HSE06 hybrid DFT gives monoclinic SrCaLaTaO6 (Cm, No. 8) an average Ca-site bond length (5 nearest neighbors) of 2.402 angstrom.